At the r2SCAN+U level, MnHf(BO3)2 (R-3) shows a volume of 10 Å³/atom.

At the r²SCAN level, Sr₂PdPtSb₂ (strontium palladium platinum antimonide) (Pc) (on the lattice of Sr2PdPtAs2) shows a mean distance to the nearest neighbour of 2.755 Å and a mean distance from the Sb site to its 3 nearest neighbours of 2.496 Å.

According to r²SCAN, intermetallic Sr₄IrAg (C2/c) has a density of 5.14 g/cm³.

At the SevenNet-0 (machine-learned potential) level, SnAg₂BaSe₃Te (P1) shows a formation energy of -0.7 eV/atom.

At the r2SCAN+rVV10 shifted to the HSE06 gap level, Cs₂AcBiS₄ (cesium actinium bismuth sulfide) (P2/m) shows a refractive index at 589 nm (perpendicular to the ab plane) of 2.45, a refractive index at 589 nm (along a) of 2.59 and a refractive index at 589 nm (along b) of 2.67.

At the r²SCAN level, the (10-11) surface of Ga2Al4O9 (P-3c1) (ending in 3 O over GaAl2, from the bulk band edges) shows a surface ionization energy of 8.5 eV.

According to r²SCAN, Y8As4PS3 (R-3m) has a states at the Fermi level of 0.28 per eV per atom.

At the GGA-PBEsol level, LaSrAsS (R3m) (+5.4% shear strain between [11-20] and [0001]) (remark: doubtful) shows a mean electronic relative permittivity of 9.720 and a long-wavelength refractive index (mean over directions) of 3.118.

At the r2SCAN+rVV10 level, C₁₀H₁₂CoNO₇P (P1̄) shows a formation energy of -0.6 eV/atom.

According to r²SCAN, Hf₂BiAs (hafnium bismuth arsenide) (P6₃/mmc) has a shear modulus of 59.8 GPa, a Young's modulus of 153 GPa, a Poisson ratio of 0.28, a density of 11.9 g/cm³, a hydrostatic bulk modulus of 113 GPa and a universal anisotropy index of 1.0.

According to r²SCAN, a neutral vacant vanadium site (Va_V) in C15 Laves phase V₂Ta (V-rich) has a formation energy of 2.6 eV.

At the r2SCAN+U level, Mn2ScTaO6 (P21/c) shows an energy above hull of 25 meV/atom, a density of 6.35 g/cm³ and a formation energy with spin-orbit coupling of -2.925 eV/atom.

At the r2SCAN+rVV10 level, Rb3LiAg2Si3Te9 (P213) shows a shear modulus of 3 GPa and a Young's modulus of 9 GPa.

At the r2SCAN+rVV10 with HSE06 band edges level, a HoN (100)/MgSb₂O₆ (100) stack (remark: 4f levels left out) shows a valence offset (film less substrate) of 2.32 eV and a conduction offset (film less substrate) of -0.12 eV.

At the r²SCAN level, KNaWO2F4 (P4/nmm) shows a gap slope with pressure of -7.9 meV/GPa, a calculated gap slope with log volume of 0.26 eV, a calculated least direct gap slope with log volume of 0.26 eV and a hydrostatic bulk modulus of 32.4 GPa.

At the HSE level, Ba on K's site in KTbS2 (R-3m) (remark: 4f levels left out) shows a transition level above valence band (+1/0) of 3.13 eV and a transition level below conduction band (+1/0) of 0.06 eV.

When ZnTa2O6 (Pbcn) is measured, the band gap is 4.36 eV. At the HSE level, zinc tantalate (ZnTa₂O₆) (C2/m) shows a calculated least direct gap of 5.73 eV, a calculated band gap with spin-orbit coupling of 5.61 eV and a calculated least direct gap with spin-orbit coupling of 5.70 eV.

According to r2SCAN with HSE06 band edges, a Zn-on-S antisite defect (ZnS) in zinc-blende ZnS has a transition level above valence band (+2/+1) of 1.74 eV, a transition level below conduction band (+2/+1) of 1.63 eV, a transition level above valence band (+1/0) of 2.06 eV and a transition level below conduction band (+1/0) of 1.31 eV.

At the HSE06 with spin–orbit coupling level, hole-type charge carriers in CaSc₂TiO₆ (calcium scandium titanium oxide) (R3) shows a Seebeck coefficient at 600 K (doping 1e+18 per cm³) of 819 μV/K, a Seebeck coefficient at 600 K (doping 1e+19 per cm³) of 620 μV/K, a Seebeck coefficient at 600 K (doping 1e+20 per cm³) of 422 μV/K and a Seebeck coefficient at 600 K (doping 1e+21 per cm³) of 228 μV/K.

At the r²SCAN level, RbGa3O5 (R-3c) shows a bulk modulus of 158 GPa.

At the r²SCAN level, CoNiAs (Pnma) shows an interband ε2 (0.5 eV) of 49, an interband ε2 (0.75 eV) of 44, an interband ε2 (1 eV) of 42, an interband ε2 (1.25 eV) of 32, an interband ε2 (1.5 eV) of 26 and an interband ε2 (2 eV) of 25.

At the r²SCAN level, the Mössbauer signal from 121Sb nuclei in Ag₁₅In₄Sb (silver indium antimonide) (P4/mmm) shows an isomer shift against InSb (Sb) of -1.46 mm/s, a quadrupole coupling (Sb) of -1.84 mm/s, a field gradient Vzz (Sb) of 4.19 ×10²¹ V/m² and a field gradient's asymmetry (Sb) of 0.00.

At the r²SCAN level, AuCdAs (gold cadmium arsenide) (P3m1) shows a lowest optical phonon at the zone centre (negative if imaginary) of 85.33 cm⁻¹.

According to r2SCAN with hybrid band edges, amorphous Zr₀.₇Si₀.₃O₂ deposited on 4H-SiC (remark: a learned potential made the glass) has a hole barrier of 2.20 eV.